N12 predicts that indium vanadium oxide (InVO₄) (space group Cmcm) has a volume of the conventional unit cell (Z = 4) of 327.3 Å³ and a volume per atom of 13.64 Å³. DFT (LDA) gives CsMgBr3 (space group P63/mmc) a unit-cell volume (10 atoms) of 289.5 Å³. r²SCAN+rVV10 gives RbAuBr4 (space group P21/c) a unit cell volume (Z = 2) of 391.1 Å³ and a volume per atom of 32.59 Å³. EAM (force field) predicts that the Ta-W compound Ta₂W (space group I4/mmm) has a cell volume of 103.0 Å³ and a number of formula units Z of 2. r²SCAN+rVV10 gives lithium aluminum telluride (Li₃AlTe₃) (space group Cmc2₁) a unit cell volume (Z = 4) of 749.6 Å³ and a volume per atom of 26.77 Å³. r²SCAN+U+rVV10 gives thallium silver molybdenum chloride (TlAg₂MoCl₆) (space group R3̄) a cell volume (hexagonal axes, Z = 3) of 810.9 Å³. DFT (r2SCAN) predicts that Sc2ZnS (space group Cmcm) has a unit cell volume (16 atoms) of 297.1 Å³ and a volume per atom of 18.57 Å³. DFT (r2SCAN) gives scandium titanium nitride (Sc₂TiN₃) (space group Cmcm) a conventional cell volume of 255.5 Å³ and a number of atoms in the cell of 24. hybrid DFT (HSE06) gives CdTa2O6 (space group Imm2) a unit cell volume of 230.7 Å³, a number of formula units Z of 2 and a volume per atom of 12.82 Å³. r²SCAN+rVV10 gives bismuth indium telluride (Bi₃InTe₆) (space group Cm) a unit cell volume (Z = 2) of 682.4 Å³. DFT (r2SCAN) predicts that niobium iron germanide (NbFeGe) (space group P6̄2m) has a unit cell volume of 131.8 Å³, a number of atoms in the cell of 9 and a volume per atom of 14.65 Å³. DFT (r2SCAN) predicts that chalcopyrite LiInSe2 (space group I-42d) has a cell volume of 421.3 Å³ and a number of formula units Z of 4.